DFT results

* ordered Mg0.25Cd0.75O (No. 65): r2SCAN + spin-orbit coupling (remark: The undoped crystal's own electrons and holes change the coefficient by 10 μV/K or more up to 10¹⁸ per cm³ at 600 K and up to 10¹⁹ at 900 K, and the second set's often at heavier doping and lower temperature too. Those values, of which some even have their sign reversed, hang on the gap, and on giving electrons and holes the same relaxation time. r2SCAN usually makes a gap too narrow. HSE06 gives these bands a gap of 1.33 eV) carrier concentration n = p in the undoped material at 300 K 8.2e+14 cm^-3, carrier concentration n = p in the undoped material at 600 K 3.9e+17 cm^-3, carrier concentration n = p in the undoped material at 900 K 3.9e+18 cm^-3
* SiP (No. 166): HSE06 + spin-orbit coupling carrier concentration n = p in the undoped material at 600 K 2e+15 cm^-3, carrier concentration n = p in the undoped material at 900 K 1.3e+17 cm^-3
* Cu3VTe3S (R3m): r2SCAN + spin-orbit coupling (remark: The undoped crystal's own electrons and holes change the coefficient by 10 μV/K or more up to 10¹⁸ per cm³ at 600 K and up to 10¹⁹ at 900 K, and the second set's often at heavier doping and lower temperature too. Those values hang on the gap, and on giving electrons and holes the same relaxation time. r2SCAN usually makes a gap too narrow. HSE06 gives these bands a gap of 0.99 eV) carrier concentration n = p in the undoped material at 300 K 9.4e+14 cm^-3, carrier concentration n = p in the undoped material at 600 K 7e+17 cm^-3, carrier concentration n = p in the undoped material at 900 K 9e+18 cm^-3
* SmN (No. 225): HSE06 carrier concentration n = p in the undoped material at 600 K 9.7e+16 cm^-3, carrier concentration n = p in the undoped material at 900 K 1.6e+18 cm^-3
* Ag2HgSnTeS3 (No. 8): r2SCAN + spin-orbit coupling (remark: The undoped crystal's own electrons and holes change the coefficient by 10 μV/K or more up to 10¹⁹ per cm³ at 300 K, up to 10²⁰ at 600 K and up to 10²⁰ at 900 K, and the second set's often at heavier doping and lower temperature too. Those values, of which some even have their sign reversed, hang on the gap, and on giving electrons and holes the same relaxation time. r2SCAN usually makes a gap too narrow. HSE06 gives these bands a gap of 0.66 eV) carrier concentration n = p in the undoped material at 300 K 4.4e+17 cm^-3, carrier concentration n = p in the undoped material at 600 K 4.5e+18 cm^-3, carrier concentration n = p in the undoped material at 900 K 1.4e+19 cm^-3
* SnTe (No. 62): r2SCAN + spin-orbit coupling (remark: The undoped crystal's own electrons and holes change the coefficient by 10 μV/K or more up to 10¹⁸ per cm³ at 300 K, up to 10¹⁹ at 600 K and up to 10²⁰ at 900 K, and the second set's often at heavier doping and lower temperature too. Those values, of which some even have their sign reversed, hang on the gap, and on giving electrons and holes the same relaxation time. r2SCAN usually makes a gap too narrow. HSE06 gives these bands a gap of 0.37 eV) carrier concentration n = p in the undoped material at 300 K 1.5e+17 cm^-3, carrier concentration n = p in the undoped material at 600 K 3.4e+18 cm^-3, carrier concentration n = p in the undoped material at 900 K 1.3e+19 cm^-3
* SrAg2SiSe4 (No. 23): HSE06 + spin-orbit coupling carrier concentration n = p in the undoped material at 600 K 9.5e+14 cm^-3, carrier concentration n = p in the undoped material at 900 K 4.2e+16 cm^-3
* HfZrTiPd4As4 (No. 6): HSE06 + spin-orbit coupling carrier concentration n = p in the undoped material at 300 K 1.5e+20 cm^-3, carrier concentration n = p in the undoped material at 600 K 2e+20 cm^-3, carrier concentration n = p in the undoped material at 900 K 2.9e+20 cm^-3